3R-MoSeS (R3m), interstitial Se, in the growth that favours it most
functional: r2SCAN+rVV10 with HSE06 band edges
formation energy at the VBM for charge state +2: 4.28 eV
formation energy at the VBM for charge state +1: 3.88 eV
formation energy at the VBM for charge state -2: 7.09 eV

LaYTe3 (Cmcm, No. 63), La antisite on the Y site, at the defect's most favorable μ limit
functional: r2SCAN+rVV10 with HSE06 band edges
formation energy at the VBM for charge state 0: 0.48 eV

Mg2SeS (R-3m, No. 166), interstitial H, at the defect's most favorable μ limit
functional: r2SCAN with HSE06 band edges
remark: further charges may be stable
formation energy at the VBM for charge state +1: 0.62 eV
formation energy at the VBM for charge state -1: 4.91 eV

YVO4 (I41/amd, No. 141), substitutional F impurity at the O site, at the defect's most favorable μ limit
functional: r2SCAN with HSE06 band edges
remark: further charges may be stable
formation energy at the VBM for charge state +1: -2.32 eV
formation energy at the VBM for charge state 0: 1.14 eV

ZnS (P3m1, No. 156), substitutional In impurity at the Zn site, Wyckoff 1b, x = 1/3, y = 2/3, z = 0.38, at the chemical potential limit most favourable to the defect
functional: r2SCAN with HSE06 band edges
remark: further charges may be stable
formation energy at the VBM for charge state +1: -1.54 eV
formation energy at the VBM for charge state -1: 4.61 eV

SrSnTeO6 (P312, No. 149), Te antisite on the Sn site, at the defect's most favorable μ limit
functional: r2SCAN with HSE06 band edges
remark: further charges may be stable
formation energy at the VBM for charge state +2: -4.59 eV
formation energy at the VBM for charge state +1: -1.84 eV

LaAuO (P4/nmm), O vacancy, in the growth that favours it most
functional: r2SCAN with HSE06 band edges
remark: The perfect crystal gains by a distortion that a defect or a carrier set off in another calculation, so it is probably unstable at 0 K, and these numbers are for the undistorted form; Its formation energy is below zero at every Fermi level, so either the crystal takes up this defect in bulk, or a competing phase that would limit it isn't listed
formation energy at the VBM for charge state +2: -0.85 eV
formation energy at the VBM for charge state +1: -0.51 eV
formation energy at the VBM for charge state 0: -0.14 eV

monoclinic AlNbO4 (C2/m, No. 12), substitutional N impurity at the O site, Wyckoff 4i, x = 0.27, y = 0, z = 0.17, growth conditions giving the defect its lowest formation energy
functional: r2SCAN with HSE06 band edges
formation energy at the VBM for charge state +2: -0.16 eV
formation energy at the VBM for charge state +1: 1.15 eV
formation energy at the VBM for charge state 0: 3.07 eV
formation energy at the VBM for charge state -1: 4.67 eV

Ti3Sn7O20 (Cmmm, No. 65), interstitial Ti, at the defect's most favorable μ limit
functional: r2SCAN with HSE06 band edges
remark: further charges may be stable
formation energy at the VBM for charge state +4: -7.19 eV
formation energy at the VBM for charge state +3: -4.88 eV
formation energy at the VBM for charge state +2: -2.12 eV

InGa7N8 (Cm, No. 8), substitutional Si impurity at the Ga site, Wyckoff position 4b (0.25, 0.25, 0.5), chemical potentials fixed by the host's decomposition products
functional: r2SCAN with HSE06 band edges
remark: further charges may be stable
formation energy at the VBM for charge state +1: -1.77 eV
formation energy at the VBM for charge state 0: 0.90 eV

zinc-blende ZnSe, interstitial Se, at the defect's most favorable μ limit
functional: r2SCAN with HSE06 band edges
formation energy at the VBM for charge state +2: 2.17 eV
formation energy at the VBM for charge state +1: 2.00 eV
formation energy at the VBM for charge state 0: 2.48 eV

Li3SmSb2 (P-3m1, No. 164), interstitial Li, at the defect's most favorable μ limit
functional: r2SCAN with HSE06 band edges
formation energy at the VBM for charge state +1: 0.54 eV
formation energy at the VBM for charge state 0: 0.61 eV